DFT results

Q: What does r²SCAN give for Pb2Cm2O7 (Fd-3m, No. 227)?
A: The Cm 5f electron count per atom (filled states) is 7.1, the centroid of the occupied Cm 5f PDOS (VBM set to zero) is -1.25 eV, the 2p-projected electron count per O site in the occupied bands is 4.9 and the oxygen 2p band centre (filled states only, valence band top at zero) is -2.79 eV.

Task: estimate the r²SCAN result for monoclinic barium iridium trioxide (C2/m, No. 12).
Answer: 5p-projected electron count per Ba site in the occupied bands 5.9, occupied Ba 5p band center relative to the Fermi level -12.31 eV, 5d-projected electron count per Ir site in the occupied bands 6.7, occupied Ir 5d band center relative to the Fermi level -4.15 eV, 2p-projected electron count per O site in the occupied bands 5.0 and occupied O 2p band center relative to the Fermi level -4.26 eV